Computed values

Compound & Space group & Functional & Result \\
\hline
AgSn2As3 & Cc & PET-OMat-S (machine-learned potential) & unit cell volume (24 atoms) 695.7 Å³ \\
orthorhombic PdS2 & Pbca & DFT (r2SCAN) & conventional cell volume (12 atoms) 240.7 Å³ \\
LaCuGaGe$_2$ & I-4m2, no. 119 & DFT (r2SCAN) & cell volume V 194.8 Å³; number of atoms in the cell 10 \\
Rh$_2$PtNiAl$_4$ & R-3m, no. 166 & DFT (r2SCAN) & unit-cell volume (hexagonal axes) 316.8 Å³; number of atoms in the cell 24 \\
Ti$_4$Se$_6$TeS & P1, no. 1 & HSE06+D3(BJ) & unit-cell volume 247.0 Å³; number of formula units Z 1; volume per atom 20.59 Å³ \\
Cd3S2Se & P63mc & PET-MAD-S 1.6 (machine-learned potential) & volume of the unit cell (12 atoms) 317.4 Å³ \\
CuSiON & Cmce, no. 64 & hybrid DFT (HSE06) & cell volume 388.2 Å³; number of atoms in the cell 32 \\
MnNiP & P-62m, no. 189 & DFT (LDA) & volume of the conventional unit cell (9 atoms) 95.62 Å³ \\
half-Heusler ScNiSb & - & DFT (LDA) & unit-cell volume 211.9 Å³; number of formula units Z 4 \\
SrPdGe & P-6m2 & DFT (r2SCAN) & conventional cell volume 72.66 Å³; number of formula units Z 1 \\
KNaCa$_2$F$_2$Br$_4$ & Amm2, no. 38 & SevenNet-0 (machine-learned potential) & unit-cell volume 569.1 Å³; number of formula units Z 2; volume per atom 28.46 Å³ \\
Ba(BrO$_3$)$_2$ (barium bromate) & Cm, no. 8 & optB86b-vdW & unit-cell volume 342.2 Å³; number of formula units Z 2 \\
Na$_5$HCl$_2$F$_2$ & C2/m, no. 12 & DFT (r2SCAN) & volume of the conventional unit cell 327.0 Å³; number of formula units Z 2 \\
Ni(ClO4)Cl & C2/c & r2SCAN+U & unit cell volume 404.9 Å³; number of atoms in the cell 28 \\
Pb7CdTi8O24 & P4mm & B3LYP & volume of the conventional unit cell (Z = 1) 566.4 Å³ \\
Ir$_5$Ag & P4/mmm, no. 123 & MACE-MPA-0 (machine-learned potential) & cell volume V (6 atoms) 89.58 Å³; volume per atom 14.93 Å³ \\
GeSi$_9$ & Cm, no. 8 & Tersoff (force field) & cell volume 405.5 Å³; number of formula units Z 2 \\
pyrochlore Cd$_2$Ru$_2$O$_7$ & - & DFT (r2SCAN) & cell volume (Z = 8) 1041 Å³ \\
marcasite-type osmium diphosphide & - & DFT-PBEsol & cell volume V (6 atoms) 87.32 Å³ \\
FeCoPd$_4$Ni$_{10}$ & C2/m, no. 12 & EAM (force field) & volume of the conventional unit cell 393.6 Å³; number of atoms in the cell 32 \\
MgV$_2$Al$_4$Si & Pmm2, no. 25 & DFT-PBE & volume of the conventional unit cell 118.2 Å³; number of formula units Z 1 \\
Nb$_2$Rh$_4$ZnHg & Cmmm, no. 65 & DFT-PBEsol & volume of the conventional unit cell 240.0 Å³; number of formula units Z 2; volume per atom 15.00 Å³ \\
LuV(BO$_3$)$_2$ & R-3, no. 148 & DFT (r2SCAN) & unit cell volume (hexagonal axes) 302.4 Å³; number of formula units Z 3 \\
MoRuRhSi & I4/mmm, no. 139 & MS-PBEl & cell volume (16 atoms) 214.7 Å³ \\